Pd4CuAu4 (space group I4/mmm, No. 139) by r2SCAN → N(EF) 0.53 per eV per atom
LaMg2InSn (space group Cmcm, No. 63) by r2SCAN → N(EF) 0.34 per eV per atom
Th5GeSe4 (space group Immm, No. 71) by r2SCAN+rVV10 → N(EF) 0.64 per eV per atom
La4NiSn3 (space group Pmm2, No. 25) by r2SCAN → N(EF) 0.76 per eV per atom
Sc2TaPd9 (space group P4/mmm) by r2SCAN → N(EF) 0.15 per eV per atom
Hf4RhAu (space group P4/mmm) by r2SCAN → N(EF) 0.50 per eV per atom
La6Mg5Zn (space group Cmmm, No. 65) by r2SCAN → N(EF) 1.03 per eV per atom
Y6BS5 (space group C2/m, No. 12) by r2SCAN → N(EF) 0.32 per eV per atom
La2CuAl3 (space group P6_3/mmc, No. 194) by r2SCAN → N(EF) 0.51 per eV per atom
Zr3Nb (space group Cmcm, No. 63) by r2SCAN → N(EF) 1.09 per eV per atom
Nb7Ru6B8 (space group P6/m) by r2SCAN → N(EF) 0.39 per eV per atom
vanadium diantimonide (space group I4/mcm, No. 140) by r2SCAN → N(EF) 0.46 per eV per atom
Ag2Au3F6 (space group R-3c, No. 167) by r2SCAN → N(EF) 0.41 per eV per atom
LaScSe2 (space group R3m, No. 160) by r2SCAN → N(EF) 0.34 per eV per atom
La2NiSiN (space group P2_1/m, No. 11) by r2SCAN → N(EF) 0.52 per eV per atom
Nb7Ru (space group I4/mmm, No. 139) by r2SCAN → N(EF) 0.77 per eV per atom
LaPt3Ge2 (space group C2/m, No. 12) by r2SCAN → N(EF) 0.51 per eV per atom
NbMoGaC (space group P-3m1, No. 164) by r2SCAN → N(EF) 0.46 per eV per atom
ordered NbGa0.5Al0.5 (space group P2_1/m, No. 11) by r2SCAN → N(EF) 0.25 per eV per atom
Ni3Te2 (space group R32, No. 155) by r2SCAN → N(EF) 0.39 per eV per atom
PdPtGa (space group Pnma, No. 62) by r2SCAN → N(EF) 0.34 per eV per atom
NbCuZnIn (space group Pmmm, No. 47) by r2SCAN → N(EF) 0.39 per eV per atom
Nd5Ir3 (space group P4/ncc) by r2SCAN → N(EF) 0.71 per eV per atom
Sr2PdGe2 (space group C2/m, No. 12) by r2SCAN → N(EF) 0.50 per eV per atom